Within DFT (r2SCAN), Ta₄FeSi₃ in I4/mcm, #140 is found to have a field gradient Vzz (Ta) of 10.9 ×10²¹ V/m², a field gradient's asymmetry (Ta) of 0.12, a quadrupole coupling size (Ta) of 832 MHz, a highest NQR line (Ta) of 178 MHz, a field gradient Vzz (Fe) of -4.49 ×10²¹ V/m² and a field gradient's asymmetry (Fe) of 0.00.

SrGa2Cl8 in P2/c was studied in r2SCAN+rVV10, where its field gradient Vzz (Sr) equals -1.19 ×10²¹ V/m², its field gradient's asymmetry (Sr) equals 0.69, its quadrupole coupling size (Sr) equals 8.80 MHz, its highest NQR line (Sr) equals 1.41 MHz, its field gradient Vzz (Ga) equals -1.70 ×10²¹ V/m² and its field gradient's asymmetry (Ga) equals 0.46.

Within r2SCAN+rVV10, La4GaSe2S in P2/m is found to have a field gradient Vzz (Ga) of 4.40 ×10²¹ V/m², a field gradient's asymmetry (Ga) of 0.01, a quadrupole coupling size (Ga) of 18.2 MHz, a highest NQR line (Ga) of 9.10 MHz, a field gradient Vzz (S) of -1.16 ×10²¹ V/m² and a field gradient's asymmetry (S) of 0.54.

Within DFT (r2SCAN), BaPbCd₂F₈ in I4̄m2, #119 is found to have a field gradient Vzz (Ba) of 4.64 ×10²¹ V/m², a field gradient's asymmetry (Ba) of 0.00, a quadrupole coupling size (Ba) of 26.5 MHz, a highest NQR line (Ba) of 13.2 MHz, a field gradient Vzz (Pb) of 4.23 ×10²¹ V/m² and a field gradient's asymmetry (Pb) of 0.00.

AuAlBi in P4/nmm, #129 was studied in DFT (r2SCAN), where its field gradient Vzz (Al) equals 0.37 ×10²¹ V/m², its field gradient's asymmetry (Al) equals 0.00, its quadrupole coupling size (Al) equals 1.30 MHz, its highest NQR line (Al) equals 0.390 MHz, its field gradient Vzz (Bi) equals -18.8 ×10²¹ V/m² and its field gradient's asymmetry (Bi) equals 0.00.

Within DFT (r2SCAN), Co₃NiRh₄ in I4/mmm, #139 is found to have a field gradient Vzz (Ni) of -0.86 ×10²¹ V/m², a field gradient's asymmetry (Ni) of 0.00, a quadrupole coupling size (Ni) of 3.37 MHz, a highest NQR line (Ni) of 1.68 MHz, a field gradient Vzz (Rh) of 1.54 ×10²¹ V/m² and a field gradient's asymmetry (Rh) of 0.15.

Within r2SCAN+U+rVV10, Cu₂FeBr₆ in C2/c, #15 is found to have a field gradient Vzz (Cu) of -5.87 ×10²¹ V/m², a field gradient's asymmetry (Cu) of 0.13, a quadrupole coupling size (Cu) of 31.2 MHz, a highest NQR line (Cu) of 15.7 MHz, a field gradient Vzz (Fe) of -1.49 ×10²¹ V/m² and a field gradient's asymmetry (Fe) of 0.98.

YCu₃Te₃ in R3̄, #148 was studied in DFT (r2SCAN), where its field gradient Vzz (Y) equals 0.60 ×10²¹ V/m², its field gradient's asymmetry (Y) equals 0.00, its field gradient Vzz (Cu) equals 1.35 ×10²¹ V/m², its field gradient's asymmetry (Cu) equals 0.94, its quadrupole coupling size (Cu) equals 7.18 MHz and its highest NQR line (Cu) equals 4.09 MHz.